compound	symmetry	functional	result
monoclinic platinum chromium telluride (PtCrTe₄)	P2/m	r²SCAN+rVV10	energy of exfoliation 28.6 meV/Å²; E_exfol/atom 131 meV atom⁻¹; rigid-layer exfoliation energy 37.8 meV/Å²; density of states D(E_F) of the free-standing layer 0.24 per eV per atom; monolayer work function 5.22 eV
VI2	P-3m1	r²SCAN+U+rVV10	energy of exfoliation 13.4 meV/Å²; E_exfol/atom 64 meV atom⁻¹; IE (monolayer) 5.87 eV
Ni2CrSe6	C2/m	r²SCAN+rVV10	energy of exfoliation 23.5 meV/Å²; E_exfol/atom 83 meV atom⁻¹; exfoliation energy for a more favorable stacking order 26.2 meV/Å²; density of states D(E_F) of the free-standing layer 0.19 per eV per atom; monolayer work function 5.60 eV
C12H10Li2N4O10	P21/m	r²SCAN+rVV10	energy of exfoliation 21.8 meV/Å²; E_exfol/atom 24 meV atom⁻¹; IE (monolayer) 6.88 eV; χ (monolayer) 4.02 eV
monoclinic AsSb₂Se₂	C2/m	r²SCAN+rVV10	energy of exfoliation 31.3 meV/Å²; E_exfol/atom 149 meV atom⁻¹; IE (monolayer) 4.45 eV
Cr2Te2Se	R-3m	r²SCAN+rVV10	energy of exfoliation 20.6 meV/Å²; E_exfol/atom 52 meV atom⁻¹; IE (monolayer) 5.16 eV
rhombohedral silver rhodium chloride (Ag₂RhCl₆)	R3̄	r²SCAN+rVV10	energy of exfoliation 15.4 meV/Å²; E_exfol/atom 63 meV atom⁻¹; density of states D(E_F) of the free-standing layer 1.01 per eV per atom; monolayer work function 6.91 eV
C26H26Cu2N8O8	P-1	r²SCAN+rVV10	energy of exfoliation 14.2 meV/Å²; E_exfol/atom 23 meV atom⁻¹; rigid-layer exfoliation energy 19.6 meV/Å²; IE (monolayer) 4.86 eV